Q: What does r²SCAN+rVV10 give for Nb2CSe2 [R-3m]?
A: The interlayer sliding barrier is 2.61 meV/Å².

Q: What does optB86b-vdW give for rhombohedral Dy2GeI2 [#166]?
A: The interlayer sliding barrier is 1.34 meV/Å².

Q: What does vdW-DF-cx give for trigonal CaGeCl6 [#149]?
A: The interlayer sliding barrier is 0.60 meV/Å² and the interlayer slip barrier (harder-to-shear interface if there are two) is 0.60 meV/Å².

Task: estimate the vdW-DF-cx result for HfSe3 [P21/m].
Answer: interlayer sliding barrier 2.36 meV/Å² and interlayer slip barrier (harder-to-shear interface if there are two) 2.36 meV/Å²

Q: What does r²SCAN+rVV10 give for NaSnAs [P63mc]?
A: The interlayer sliding barrier is 8.42 meV/Å² and the interlayer slip barrier (harder-to-shear interface if there are two) is 8.42 meV/Å².

Task: estimate the r²SCAN+rVV10 result for Ba2LaN2 [R-3m].
Answer: interlayer sliding barrier 0.07 meV/Å²

Task: estimate the rev-vdW-DF2 result for rhombohedral Al2SeS [#160].
Answer: interlayer sliding barrier 1.15 meV/Å² and interlayer slip barrier (harder-to-shear interface if there are two) 1.15 meV/Å²

Task: estimate the vdW-DF3-opt2 result for monoclinic AgAu3O4 [#12].
Answer: interlayer sliding barrier 1.55 meV/Å² and interlayer slip barrier (harder-to-shear interface if there are two) 1.55 meV/Å²

Task: estimate the r²SCAN+rVV10 result for rhombohedral Ti2CBr2 [#166].
Answer: interlayer sliding barrier 1.37 meV/Å²